[BLYP+U+SOC] Mg3Dy (Fm-3m, No. 225) (remark: not the ground state): total spin moment per formula unit = 5.14 μB
[r2SCAN] Ba2RuZn3As4 (C2/m, No. 12): total spin moment per formula unit = 0.00 μB
[r2SCAN] tetragonal TlInTe2 (I4/mcm, No. 140): total magnetic moment = 0.00 μB/formula unit
[r2SCAN+rVV10] CsSnSbSe3 (Cm, No. 8): total magnetic moment per formula unit = 0.00 μB
[PBE] α-quartz SiO2 (P3221): total spin moment = 0.00 μB per formula unit
[PBEsol] SrBeTiPb2 (P4/nmm, No. 129) (remark: doubtful; another spin order may be lower): M_tot = 1.24 μB per formula unit
[r2SCAN] In2MoO6 (Pbcn, No. 60): magnetic moment per formula unit = 0.00 μB
[r2SCAN] TiMn6Si6 (P6/mmm, No. 191): M_tot = 0.00 μB per formula unit
[PW91] CoAg2Al (P3m1, No. 156) (remark: doubtful; another spin order may be lower): net moment per formula unit = 1.06 μB
[r2SCAN] LiAgO (I4/mmm, No. 139): magnetic moment = 0.00 μB per formula unit
[r2SCAN] Ru6Co8CuAg (P1) (remark: another spin order may be lower): total magnetic moment = 15.49 μB/formula unit
[r2SCAN] TaCo4Ge4 (C2/m, No. 12): total spin moment = 0.00 μB/formula unit
[r2SCAN+rVV10] Cs2GeBrCl3 (Cm): M_tot = 0.00 μB per formula unit
[vdW-DF3-opt2] cubic KMnF3 (remark: in its own antiferromagnetic order): total magnetic moment per formula unit = 0.00 μB
[PBEsol+SOC] MgV4S8 (F-43m, No. 216): net moment = 5.91 μB/formula unit
[vdW-DF3-opt2] YOBr (P4/nmm): magnetic moment = 0.00 μB per formula unit
[PBE] TiAlP2 (P-4m2) (remark: another spin order may be lower): total spin moment per formula unit = 0.88 μB
[r2SCAN+rVV10] MgZn2Se3 (Cc): M_tot = 0.00 μB per formula unit
[r2SCAN] Sr2CuTeO6 (I4/m, No. 87): net magnetic moment = 0.00 μB per formula unit
[r2SCAN+rVV10] Rb4MnS4 (P4_2/nmc, No. 137): M_tot = 3.00 μB per formula unit
[PBE] Li2VScO4 (P2/m, No. 10) (remark: another spin order may be lower): magnetic moment = 2.0 μB/formula unit
[r2SCAN] BaSrRu2O6 (Imm2, No. 44) (remark: another spin order may be lower): total magnetic moment per formula unit = 4.01 μB
[PBEsol] BiFeO3 (Pm-3m, No. 221) (remark: another spin order may be lower): total magnetic moment = 2.69 μB/formula unit
[r2SCAN] MgVFe4 (F-43m, No. 216) (remark: doubtful): magnetic moment per formula unit = 6.97 μB